Calculated properties

CsSb2S4 (P-1), electrons
functional: HSE06+SOC
thermopower at 900 K for a doping level of 1e+18 cm⁻³: -615 μV K⁻¹
thermopower at 900 K for a doping level of 1e+19 cm⁻³: -417 μV K⁻¹
thermopower at 900 K for a doping level of 1e+20 cm⁻³: -224 μV K⁻¹
thermopower at 900 K for a doping level of 1e+21 cm⁻³: -68 μV K⁻¹